DFT results

DFT-r2SCAN predicts that Y3NbO7 (P-1) has a stiffness matrix element C11 of 295 GPa, a stiffness matrix element C12 of 114 GPa, a stiffness matrix element C13 of 118 GPa, a stiffness matrix element C22 of 249 GPa, a stiffness matrix element C23 of 96.1 GPa and a stiffness matrix element C33 of 293 GPa.
r2SCAN+rVV10 predicts that MgAl2Te2Se2 (P1) has a stiffness matrix element C44 of 29.7 GPa, a stiffness matrix element C55 of 29.6 GPa, a stiffness matrix element C66 of 23.1 GPa, a stiffness matrix element C14 of -0.7 GPa, a stiffness matrix element C15 of -1.1 GPa and a stiffness matrix element C16 of -1.4 GPa.
DFT-r2SCAN predicts that Zr2BBi (P63/mmc) has a stiffness matrix element C11 of 180 GPa, a stiffness matrix element C12 of 84.8 GPa, a stiffness matrix element C13 of 74.6 GPa, a stiffness matrix element C33 of 184 GPa and a stiffness matrix element C44 of 70.1 GPa.
DFT-r2SCAN predicts that Rb3HSe2O8 (C2/c) has a stiffness matrix element C11 of 40.3 GPa, a stiffness matrix element C12 of 12.6 GPa, a stiffness matrix element C13 of 16.7 GPa, a stiffness matrix element C22 of 37.4 GPa, a stiffness matrix element C23 of 19.3 GPa and a stiffness matrix element C33 of 42.7 GPa.
DFT-r2SCAN predicts that Sc6GaAs2 (P-62m) has a stiffness matrix element C11 of 153 GPa, a stiffness matrix element C12 of 56.2 GPa, a stiffness matrix element C13 of 48.7 GPa, a stiffness matrix element C33 of 133 GPa and a stiffness matrix element C44 of 55.1 GPa.
r2SCAN+U gives ZnMnGeO4 (Pnma) a stiffness matrix element C44 of 42.0 GPa, a stiffness matrix element C55 of 49.0 GPa and a stiffness matrix element C66 of 35.2 GPa.
DFT-r2SCAN predicts that Y2ScRh (Imm2) has a stiffness matrix element C44 of 40.1 GPa, a stiffness matrix element C55 of 38.5 GPa and a stiffness matrix element C66 of 28.0 GPa.
r2SCAN+U+rVV10 predicts that VCl4 (P-1) has a stiffness matrix element C11 of 15.3 GPa, a stiffness matrix element C12 of 5.4 GPa, a stiffness matrix element C13 of 5.5 GPa, a stiffness matrix element C22 of 15.9 GPa, a stiffness matrix element C23 of 4.3 GPa and a stiffness matrix element C33 of 16.0 GPa.